Task: estimate the r2SCAN result for Ce2SnH2 [I4/mmm].
Answer: mean atoms-in-molecules (AIM) charge on Ce 1.42 e, mean atoms-in-molecules (AIM) charge on Sn -1.45 e and mean atoms-in-molecules (AIM) charge on H -0.69 e

Task: estimate the MACE-MPA-0 (machine-learned potential) result for Mg4CsP3 [P4/mmm] (remark: without LO-TO splitting).
Answer: highest optical phonon frequency at Γ 334 cm^-1

Q: What does PET-OMat-S (machine-learned potential) give for SnCdPb2S4 [R3m]?
A: The polycrystalline shear modulus in the Voigt-Reuss-Hill approximation is 17.04 GPa, the E_VRH is 46.40 GPa, the elastic tensor component C11 is 74.02 GPa, the elastic tensor component C12 is 47.95 GPa, the elastic tensor component C13 is 44.11 GPa and the elastic tensor component C33 is 82.59 GPa.

Q: What does r2SCAN+rVV10 give for UPb3Na2Te6 [C2/m]?
A: The convex hull distance ΔE_hull is 13 meV per atom, the E_coh is 3.51 eV per atom, the volumetric mass density is 6.98 g/cm3 and the E_form (SOC) is -0.743 eV per atom.

Task: estimate the r2SCAN+D3(BJ)-ATM result for LiRbTeO4 [I-4].
Answer: ΔHf -1.58 eV per atom

Task: estimate the r2SCAN result for PdRh [R-3m].
Answer: ρλ figure of merit along the worst transport axis 5.44 ×10⁻¹⁶ Ω m²

Task: estimate the PBEsol result for RhMnTiHf [P4mm] (remark: without LO-TO splitting).
Answer: highest optical phonon frequency at Γ 322 cm^-1

Task: estimate the r2SCAN result for a random mixed crystal of Zr0.25Hf0.75VSi [P4/nmm].
Answer: enthalpy of mixing 0.8 meV per atom, mixing enthalpy interaction parameter 0.012 eV per shared site, net spin magnetic moment per atom 0.00 μB/atom, volumetric mass density 8.18 g/cm3 and V/V_Vegard − 1 0.0 %

Q: What does r2SCAN give for Ni8As [I4/mmm]?
A: The elastic shear modulus is 84.6 GPa, the modulus of elasticity in tension is 223 GPa, the lateral contraction ratio ν is 0.32, the volumetric mass density is 9.29 g/cm3, the bulk modulus B is 208 GPa and the universal anisotropy index A^U is 0.83.

Q: What does r2SCAN give for FeAsO [P21/c]?
A: The average volume per atom is 13.2 Å³ per atom.

Q: What does r2SCAN give for Ti4CaO9 [P4/n] (at T = 300 K)?
A: The median mean free path (MFP) of heat-conducting phonons is 22 nm, the median velocity of the phonons responsible for heat conduction is 2.8 km/s and the median heat-carrier lifetime is 6.9 ps.

Q: What does r2SCAN+rVV10 give for ULiBr2Cl4 [C2]?
A: The modulus of the bromine nuclear quadrupole coupling e²Qq/h is 84.6 MHz and the maximum bromine nuclear quadrupole resonance (NQR) frequency is 45.3 MHz.

Q: What does r2SCAN+rVV10 give for P42/mnm RuO2(110) on Pa-3 MgSe2(100)?
A: The shortest interatomic distance across the interface is 2.01 angstrom and the interface dipole is 0.0219 eV.

Q: What does r2SCAN give for FeHC5O4 [C2/m]?
A: The d ln μ/d ln V of the magnetic moment μ is -0.38 and the bulk modulus B is 44.7 GPa.

Q: What does r2SCAN give for Hf4ZnN2S [P-6m2] (remark: metallic, and in good metals electrons carry most of the heat)?
A: The κe at 300 K (Wiedemann–Franz, PBEsol) is 18 W m⁻¹ K⁻¹, the bulk-to-shear modulus ratio is 1.62, the longitudinal elastic wave velocity (vl) is 5.18 km/s, the transverse sound velocity is 3.01 km/s, the average acoustic velocity is 3.34 km/s, the θD is 405 K and the κL,min is 1.0 W m⁻¹ K⁻¹.

Q: What does r2SCAN give for RhNiYSi2 [I-4m2]?
A: The d ln μ/d ln V of the magnetic moment μ is 2.44 and the bulk modulus B is 152 GPa.